AlAs3Ga3P (space group Amm2, No. 38) by LAK -> cell volume 369.3 Å³, number of atoms in the cell 16
O15V7 (space group P1, No. 1) by DFT (r2SCAN) -> volume of the unit cell (22 atoms) 311.5 Å³
GaGe2KS6 (space group P1, No. 1) by r²SCAN+rVV10 -> cell volume V 235.3 Å³, number of formula units Z 1
C2Ge4Si5Zr (space group Cm, No. 8) by PET-OMat-S (machine-learned potential) -> volume of the unit cell (Z = 2) 445.6 Å³, volume per atom 18.57 Å³
Cs2SnSi3As6 (space group C2/c) by DFT (r2SCAN) -> cell volume V 2770 Å³, number of atoms in the cell 96
stishovite (SiO2) (space group P42/mnm) by PET-MAD-S 1.6 (machine-learned potential) -> unit-cell volume (6 atoms) 46.75 Å³
LiNOSi (space group Iba2, No. 45) by DFT (r2SCAN) -> unit cell volume (32 atoms) 323.2 Å³, volume per atom 10.10 Å³
B2N3Ni2Sm3 (space group I4/mmm, No. 139) by DFT (r2SCAN) -> volume of the conventional unit cell 256.0 Å³, number of atoms in the cell 20
MoO7TiZr (space group P2_1/c, No. 14) by r²SCAN+rVV10 -> unit-cell volume (Z = 4) 477.6 Å³
C (space group Fd-3m) by DFT (LDA) -> unit-cell volume 44.14 Å³, number of atoms in the cell 8
ScHfTaO6 (space group Pbcn) by hybrid DFT (HSE06) -> cell volume V (Z = 4) 426.6 Å³
LaCu3Fe4O12 (space group Im-3) by DFT (r2SCAN) -> volume of the conventional unit cell (Z = 2) 396.0 Å³
fcc W by EAM (force field) -> volume of the conventional unit cell 70.05 Å³, number of atoms in the cell 4
α-AlF3 by DFT (PBEsol) -> unit cell volume (hexagonal axes) 268.8 Å³, number of atoms in the cell 24, volume per atom 11.20 Å³
BaCaO2 (space group P-6m2, No. 187) by SevenNet-0 (machine-learned potential) -> volume of the unit cell 71.58 Å³, number of formula units Z 1
Al4HgNi (space group R-3m, No. 166) by DFT (PBEsol) -> unit cell volume (hexagonal axes, Z = 3) 311.2 Å³